Simulation summary

Formula, Symmetry, Method, Result
orthorhombic Ga2Pd2PtLa, No. 65, r²SCAN, volume of the unit cell 219.6 Å³; number of formula units Z 2
B8 magnesium telluride, -, SevenNet-0+D3(BJ) (machine-learned potential), volume of the unit cell (Z = 2) 103.0 Å³; volume per atom 25.75 Å³
cubic K4MnCl6 (potassium hexachloromanganate(II)), No. 229, r2SCAN+U, volume of the unit cell (Z = 2) 701.6 Å³; volume per atom 31.89 Å³
greenockite (cadmium sulfide), -, r²SCAN, volume of the unit cell 101.8 Å³; number of atoms in the cell 4; volume per atom 25.44 Å³
monoclinic Sn4Au3, No. 12, r²SCAN, volume of the unit cell 335.7 Å³; number of formula units Z 2
tetragonal AlZnCuPd, No. 99, PET-OMat-S (machine-learned potential), volume of the unit cell (4 atoms) 55.39 Å³; volume per atom 13.85 Å³
rhombohedral MoWSi3C5, No. 160, GGA-PBEsol, "volume of the unit cell (hexagonal axes, Z = 3) 337.9 Å³"
ZrAl3-type TlPd3, -, r²SCAN, volume of the unit cell 264.5 Å³; number of atoms in the cell 16
monoclinic Ru4Y3Sb, No. 12, GGA-PBEsol, volume of the unit cell 288.7 Å³; number of formula units Z 2
Hg6TeS5, P1, GGA-PBEsol, volume of the unit cell 296.2 Å³; number of formula units Z 1
rhombohedral AlHf5SiC3, No. 160, GGA-PBEsol, "volume of the unit cell (hexagonal axes, Z = 3) 452.1 Å³"
trigonal KCrS2 (potassium chromium disulfide), No. 164, PET-OMat-S (machine-learned potential), volume of the unit cell (4 atoms) 83.44 Å³
Ga3InP3Sb, Amm2, WC, volume of the unit cell 377.5 Å³; number of formula units Z 2
tetragonal Cu4SrP3, No. 123, r²SCAN, volume of the unit cell (Z = 1) 122.6 Å³
Ba2Hf2P3Cl3, P-6m2, PET-OMAD-S (machine-learned potential), volume of the unit cell 236.8 Å³; number of atoms in the cell 10
Ag2NiF8, P21/c, r2SCAN+U, volume of the unit cell 289.5 Å³; number of formula units Z 2
rhombohedral Cu2Ni2Ru, No. 166, MACE-MPA-0 (machine-learned potential), "volume of the unit cell (hexagonal axes, 15 atoms) 181.7 Å³; volume per atom 12.11 Å³"
orthorhombic Ga2CoO5, No. 58, r2SCAN+U, volume of the unit cell 400.0 Å³; number of formula units Z 4; volume per atom 12.50 Å³
Hf2CuGa3, Cm, r²SCAN, volume of the unit cell (12 atoms) 196.3 Å³
tetragonal ZrSiS (zirconium silicon sulfide), No. 129, RPBE, volume of the unit cell (6 atoms) 104.9 Å³
orthorhombic AgGeNO, No. 26, mBEEF, volume of the unit cell 120.3 Å³; number of formula units Z 2; volume per atom 15.03 Å³
InScGe2O7, C2/m, MACE-MPA-0 (machine-learned potential), volume of the unit cell (44 atoms) 579.7 Å³
triclinic ordered PdSi2.5Ge0.5P2, No. 1, HSE, volume of the unit cell 206.8 Å³; number of atoms in the cell 12
CaGeO3 perovskite, Pnma, r²SCAN, volume of the unit cell 207.2 Å³; number of formula units Z 4; volume per atom 10.36 Å³